Simulation summary

| compound | symmetry | theory | remark | result |
|---|---|---|---|---|
| TaTiSe4 | C2/m | r²SCAN+rVV10 | - | electronic density of states N(E_F) with SO coupling 0.39 per eV per atom |
| Hf4ZnN3 | P6_3/mmc | r2SCAN meta-GGA | - | electronic density of states N(E_F) with SO coupling 0.32 per eV per atom; atomization energy per atom with SOC 6.45 eV per atom |
| Bi4Ag3ScBa2 | P-4m2 | r²SCAN+rVV10 | - | electronic density of states N(E_F) with SO coupling 0.48 per eV per atom |
| PtIr4Sc5 | P4/mmm | r2SCAN meta-GGA | - | electronic density of states N(E_F) with SO coupling 0.32 per eV per atom; atomization energy per atom with SOC 6.21 eV per atom |
| CrSm8Te13Cl | Cmc2_1 | r²SCAN+rVV10 | 4f levels left out | electronic density of states N(E_F) with SO coupling 0.06 per eV per atom |
| GaAu3Ag4 | Immm | r2SCAN meta-GGA | - | electronic density of states N(E_F) with SO coupling 0.28 per eV per atom |
| LaRhIrAs2 | P4/nmm | r2SCAN meta-GGA | - | electronic density of states N(E_F) with SO coupling 0.55 per eV per atom |
| Y3Pt7Ag2 | R-3m | r2SCAN meta-GGA | - | electronic density of states N(E_F) with SO coupling 0.62 per eV per atom |